1. monoclinic gallium(III) oxide, sulfur-on-oxygen substitution paired with a gallium interstitial (S_O–Gaᵢ): hybrid DFT (HSE06) (remark: S_O–Ga_i(+7) may not be converged; S_O(+4) may not be converged; the host may rearrange around S_O(+4)) binding energy (positive if they attract) (Fermi level at the host's own trapped hole's level) -2.48 eV
2. Ga₂S₂Te [Cc], nitrogen-on-tellurium substitution (NTe), in the growth that favours it most: r²SCAN+rVV10 with HSE06 band edges (remark: further charges may be stable) formation energy with Fermi level in mid gap 1.61 eV
3. Ba₄S₃Se [Cmmm]: r²SCAN+rVV10 field gradient Vzz (Se) 0.35 ×10²¹ V/m², field gradient's asymmetry (Se) 0.76
4. CuLaSb [P6̄m2], on the lattice of LaPtSb: hybrid DFT (HSE06) lowest optical phonon at the zone centre (negative if imaginary) 65.68 cm⁻¹
5. Ba₂PtSn₂ [C2/m]: DFT (r2SCAN) electrons per atom (filled shells, Sn 5p) 3.4, band centre from the Fermi level (filled shells, Sn 5p) -2.01 eV
6. CoGeMgRh [F4̄3m]: DFT (r2SCAN) log moment slope with log volume 2.06, hydrostatic bulk modulus 148 GPa
7. Bi₂In₄S₉ [P2₁/m], holes: r²SCAN + spin-orbit coupling Seebeck coefficient at 300 K (doping 1e+18 per cm³) 600 μV/K, Seebeck coefficient at 300 K (doping 1e+19 per cm³) 401 μV/K, Seebeck coefficient at 300 K (doping 1e+20 per cm³) 207 μV/K, Seebeck coefficient at 300 K (doping 1e+21 per cm³) 49 μV/K
8. dipotassium diselenide [P6₃/mmc]: DFT (r2SCAN) volume 34.1 Å³ per atom
9. La₂P₃Rh₄Sc [P4̄m2]: DFT (r2SCAN) wavelength (dip in reflectance) 520 nm, reflectance (dip in reflectance) 43 %
10. AgBr₆Fr₂Pu [Fm3̄m]: r²SCAN+rVV10 electron effective mass 9.00 electron masses
11. La2Pt6BSb [Cm]: DFT (r2SCAN) electrons per atom (filled shells, La 5d) 1.9, band centre from the Fermi level (filled shells, La 5d) -3.20 eV, electrons per atom (filled shells, La 4f) 0.2, band centre from the Fermi level (filled shells, La 4f) -2.44 eV, electrons per atom (filled shells, Pt 5d) 9.0, band centre from the Fermi level (filled shells, Pt 5d) -3.41 eV
12. SnVO4 [Cmmm]: r²SCAN+U gap slope with pressure 1.5 meV/GPa, computed gap slope with log volume -0.35 eV, computed least direct gap slope with log volume -0.42 eV, log moment slope with log volume 0.57, hydrostatic bulk modulus 232 GPa
13. tin disulfide [R3̄m], -1.6% biaxial strain in the (0001) plane: r²SCAN+D3(BJ) lowest optical phonon at the zone centre (negative if imaginary) 22.33 cm⁻¹
14. AsCuS₄Sn [Imma]: r²SCAN shifted to the HSE06 gap refractive index at 589 nm (along a) 4.19, refractive index at 589 nm (along b) 3.97, refractive index at 589 nm (along c) 4.03
15. Cr4MgGa [P4/nmm]: PBEsol+DMFT (remark: not the ground state) largest lasting moment of a d shell in the paramagnet 1.200 μB, largest instantaneous moment of a d shell 2.470 μB, mass enhancement of the quasiparticles 1.858
16. CuGaTeSe [Cc], holes: HSE06 + spin-orbit coupling highest power factor over relaxation time (with a coefficient of at least 100 microvolt per K, 300 K) 5.6 ×10¹⁰ W/(m K² s), highest power factor over relaxation time (with a coefficient of at least 100 microvolt per K, 600 K) 21 ×10¹⁰ W/(m K² s)
17. MgPd₂Zr [Fm3̄m]: DFT (r2SCAN) bulk modulus 133 GPa
18. Al₂CrCuRh₄ [P4/mmm]: DFT (r2SCAN) mean Bader charge (Cr) 1.00 e, mean Bader charge (Rh) -1.28 e, mean Bader charge (Cu) 0.16 e, mean Bader charge (Al) 1.98 e
19. Mn5Cu [Cmmm]: DFT-PBEsol (remark: doubtful) lowest optical phonon at the zone centre (negative if imaginary) 152.8 cm⁻¹
20. FeO₆Pt₂ [P3̄1m]: DFT (r2SCAN) log moment slope with log volume 0.29, hydrostatic bulk modulus 184 GPa
21. MgTaB4 [P6/mmm]: DFT-PBEsol shear modulus 181 GPa, Young's modulus 420 GPa
22. AsGa₂In₂P₃ [P3m1]: DFT (r2SCAN) lowest optical phonon at the zone centre (negative if imaginary) 46.97 cm⁻¹
23. Mg₄Se₅Zn [R3m], (112̄0) facet, 8.3 Å film: DFT (LDA) surface electron affinity 3.73 eV
24. K2CuP2O7 [P-421m]: r²SCAN and HSE06 elastic constant (C11) 136 GPa, elastic constant (C12) 49.1 GPa, elastic constant (C13) 25.1 GPa, elastic constant (C33) 58.6 GPa, elastic constant (C44) 20.5 GPa, elastic constant (C66) 46.0 GPa